DFT results

compound, symmetry, method, result
tetragonal TiSrBaO4, "I4mm, tetragonal", HSE06, unit cell volume 201.2 Å³; number of atoms in the cell 14; volume per atom 14.37 Å³
orthorhombic GaIn4Sb3P2, "Imm2, orthorhombic", PET-MAD-S 1.6 (machine-learned potential), cell volume V 591.7 Å³; number of atoms in the cell 20
RbGaSe3, Cc, r2SCAN+rVV10, unit cell volume (Z = 4) 604.0 Å³; volume per atom 30.20 Å³
trigonal Zn3MgTe4, "P3m1, trigonal", optB88-vdW, unit cell volume 249.5 Å³; number of formula units Z 1
orthorhombic YSi3, "Cmcm, orthorhombic", r2SCAN+rVV10, unit cell volume (Z = 4) 302.4 Å³; volume per atom 18.90 Å³
orthorhombic AgLiF2, "Pmn2_1, orthorhombic", WC, conventional cell volume (8 atoms) 104.0 Å³; volume per atom 13.00 Å³
tetragonal LiF, "P4_2/mnm, tetragonal", r2SCAN, unit cell volume 82.24 Å³; number of formula units Z 4
rhombohedral Cu3Mg2Si, "R-3m, rhombohedral", HSE06, cell volume (hexagonal axes) 258.2 Å³; number of atoms in the cell 18
Y2Si5, Cm, r2SCAN, volume of the conventional unit cell 2511 Å³; number of atoms in the cell 126; volume per atom 19.93 Å³
Na2SiO3, Cmc21, HSE06+D3, unit cell volume (24 atoms) 295.7 Å³
rhombohedral Hf8O13, "R-3, rhombohedral", vdW-DF2, volume of the unit cell (hexagonal axes) 941.7 Å³; number of atoms in the cell 63
HfMoTi2N4, Pmm2, r2SCAN+D3(BJ)+SOC, volume of the unit cell (Z = 1) 80.08 Å³